DFT results

Within r2SCAN with HSE06 band edges, Er on Hf's site in Hf2N2S (P-3m1) (remark: 4f levels left out) is found to have a (0/−) acceptor level above the valence band of 0.01 eV and a (0/−) acceptor level below the conduction band of 1.75 eV. A thin film exposing the (001) face of TiCoGa2 (roughly 9 angstroms thick, using the ordered phase's crystallographic axes, outermost gallium atoms replaced by silicon) was studied in LDA, where its calculated electronic band gap equals 0.00 eV. Li2LaTa2O7 (I4/mmm, #139) was studied in r²SCAN, where its unscreened Drude plasma energy equals 2.61 eV, its lowest principal unscreened plasma frequency equals 0.13 eV, its position of the lowest plasmon resonance equals 1.93 eV, its interband threshold energy E_ib equals 0.50 eV, its width Δ(ħω) of the transparency band above the plasmon equals 3.31 eV and its opaque-surface solar absorptance α_sol equals 72 %. Within PET-MAD-S 1.6 (machine-learned potential), Hf4AuGa (I422, #97) is found to have a volume of 20.1 A^3/atom.